According to DFT-PBE, orthorhombic strontium hafnate (SrHfO3) [Imma] ((001) biaxial strain, ε = +1.5%) has an energy relative to the unstrained cell of 5.265 meV/atom and a mean in-plane stress, positive in tension of 4.070 GPa. According to DFT-PBEsol, antifluorite magnesium silicide ((001)-plane biaxial strain: -2.25%, cell clamped out of plane) has an energy relative to the unstrained cell of 10.06 meV/atom and a mean in-plane stress, positive in tension of -3.566 GPa. At the DFT-PBEsol level, cadmium telluride (CdTe) ((001) biaxial strain, ε = +2%) shows an energy relative to the unstrained cell of 3.021 meV/atom and a mean in-plane stress, positive in tension of 0.760 GPa. At the DFT (LDA) level, In2Ga2SeTe3 [Fmm2] (-1.5% biaxial strain in the (001) plane) shows an energy relative to the unstrained cell of 3.361 meV/atom and a mean in-plane stress, positive in tension of -1.284 GPa. At the WC level, cubic rubidium selenide ((001) biaxial strain, ε = -2.25%) shows an energy relative to the unstrained cell of 3.938 meV/atom and a mean in-plane stress, positive in tension of -0.679 GPa. At the PET-MAD-S 1.6 (machine-learned potential) level, cubic cadmium sulfide [F-43m] ((001)-plane biaxial strain: -3.6%, cell clamped out of plane) shows an energy relative to the unstrained cell of 27.14 meV/atom and a mean in-plane stress, positive in tension of -5.137 GPa. According to AIREBO (force field), cubic carbon (C) [Fd-3m] ((001) biaxial strain, ε = +1%) has an energy relative to the unstrained cell of 4.117 meV/atom and a mean in-plane stress, positive in tension of 11.43 GPa. According to PET-OMAD-S (machine-learned potential), O3-sodium cobalt oxide ((0001) biaxial strain, ε = -0.5%) has an energy relative to the unstrained cell of 0.467 meV/atom and a mean in-plane stress, positive in tension of -1.630 GPa. At the MACE-MPA-0 (machine-learned potential) level, tetragonal GeY2S4 [I-4m2] (ε = +2.25% along [001], all other strain components zero) shows an energy relative to the unstrained cell of 4.418 meV/atom and a uniaxial stress, positive in tension of 2.506 GPa. At the SevenNet-0 (machine-learned potential) level, CuAu-ordered Ga2PAs [P-4m2] (-3% biaxial strain in the (001) plane, other dimensions held) shows an energy relative to the unstrained cell of 19.08 meV/atom and a mean in-plane stress, positive in tension of -4.879 GPa. At the vdW-DF-cx level, strontiofluorite (strontium fluoride) ((110) biaxial strain, ε = +1.5%) shows an energy relative to the unstrained cell of 2.928 meV/atom and a mean in-plane stress, positive in tension of 1.940 GPa. At the MACE-MPA-0 (machine-learned potential) level, NaIn [Fd-3m] (+2.4% biaxial strain in the (001) plane, other dimensions held) shows an energy relative to the unstrained cell of 3.828 meV/atom and a mean in-plane stress, positive in tension of 0.925 GPa. According to PBE+D3(BJ), rock-salt CaTe [Fm-3m] (+1% biaxial strain in the (001) plane) has an energy relative to the unstrained cell of 1.971 meV/atom and a mean in-plane stress, positive in tension of 1.023 GPa. At the Vashishta (force field) level, zinc-blende silicon carbide (ε_[110] = +1%, uniaxial) shows an energy relative to the unstrained cell of 1.059 meV/atom and a uniaxial stress, positive in tension of 3.263 GPa. According to DFT-PBEsol, InAl2NAs2 [I-4m2] (+2% biaxial strain in the (001) plane) has an energy relative to the unstrained cell of 5.936 meV/atom and a mean in-plane stress, positive in tension of 2.542 GPa. According to PET-MAD-S 1.6 (machine-learned potential), rhombohedral MgZnO2 [R-3m] ((0001) biaxial strain, ε = +1.5%) has an energy relative to the unstrained cell of 4.754 meV/atom and a mean in-plane stress, positive in tension of 5.258 GPa. According to MACE-MPA-0 (machine-learned potential), monoclinic titanium orthosilicate (TiSiO4) [C2] ((100) biaxial strain, ε = +1%) has an energy relative to the unstrained cell of 1.758 meV/atom and a mean in-plane stress, positive in tension of 0.280 GPa. At the DFT-PBEsol level, rhombohedral HfSiC2 [R3m] ((0001) biaxial strain, ε = +2.4%) shows an energy relative to the unstrained cell of 14.82 meV/atom and a mean in-plane stress, positive in tension of 7.353 GPa. According to PET-MAD-S 1.6 (machine-learned potential), LaAuGe [P63mc] (-0.75% biaxial strain in the (0001) plane) (remark: doubtful) has an energy relative to the unstrained cell of 1.406 meV/atom and a mean in-plane stress, positive in tension of -1.283 GPa. At the vdW-DF level, antifluorite Na2S [Fm-3m] (+1% biaxial strain in the (001) plane) shows an energy relative to the unstrained cell of 0.886 meV/atom and a mean in-plane stress, positive in tension of 0.565 GPa. At the PET-OMat-S+D3(BJ) (machine-learned potential) level, zinc-blende ZnSe [F-43m] (+1% biaxial strain in the (111) plane) shows an energy relative to the unstrained cell of 1.821 meV/atom and a mean in-plane stress, positive in tension of 1.263 GPa. At the PET-OMat-S (machine-learned potential) level, monoclinic TiMoN2 [Cc] ((100) biaxial strain, ε = -0.75%) shows an energy relative to the unstrained cell of 1.850 meV/atom and a mean in-plane stress, positive in tension of -4.100 GPa. According to GFN1-xTB (tight binding), copper (Cu) ((001)-plane biaxial strain: -2.4%, cell clamped out of plane) has an energy relative to the unstrained cell of 8.157 meV/atom and a mean in-plane stress, positive in tension of -4.326 GPa. According to PET-OMat-S (machine-learned potential), rock-salt lanthanum monoselenide [Fm-3m] ((001) biaxial strain, ε = +1.5%) has an energy relative to the unstrained cell of 6.830 meV/atom and a mean in-plane stress, positive in tension of 2.438 GPa. At the PET-OMAD-S (machine-learned potential) level, tetragonal ScInN2 [P-4m2] ((001) biaxial strain, ε = +1%) shows an energy relative to the unstrained cell of 1.238 meV/atom and a mean in-plane stress, positive in tension of 1.316 GPa. According to GFN1-xTB (tight binding), MoSSe [P-6m2] (-2.4% biaxial strain in the (0001) plane, other dimensions held) (remark: doubtful: it relaxed to a cell whose proportions differ from the given one's by over 8%) has an energy relative to the unstrained cell of 12.20 meV/atom and a mean in-plane stress, positive in tension of -4.484 GPa. At the DFT-PBEsol level, a sheet of CeLaTe6 (+0.5% biaxial strain in its plane) shows an energy relative to the unstrained cell of 0.656 meV/atom and a mean in-plane stress, positive in tension of 0.993 N/m. At the DFT-PBEsol level, tetragonal K2SbNbO6 [P4/mmm] ((001) biaxial strain, ε = -2.4%) shows an energy relative to the unstrained cell of 22.56 meV/atom and a mean in-plane stress, positive in tension of -12.00 GPa. According to PET-OMat-S (machine-learned potential), hcp Hf [P63/mmc] (+4.5% shear strain between [0001] and [11-20]) has an energy relative to the unstrained cell of 7.110 meV/atom and a shear stress of 2.280 GPa. At the CHGNet 0.3.0 (machine-learned potential) level, cubic tantalum (Ta) [Im-3m] ((001) biaxial strain, ε = +1%) shows an energy relative to the unstrained cell of 1.312 meV/atom and a mean in-plane stress, positive in tension of 1.181 GPa. According to PET-OMat-S (machine-learned potential), monoclinic WTi3Si3Ge [Pm] ((001) biaxial strain, ε = +1.2%) has an energy relative to the unstrained cell of 3.190 meV/atom and a mean in-plane stress, positive in tension of 2.628 GPa. According to DFT-r2SCAN, rhombohedral germanium telluride ((0001) biaxial strain, ε = -0.75%) has an energy relative to the unstrained cell of 0.957 meV/atom and a mean in-plane stress, positive in tension of -0.717 GPa.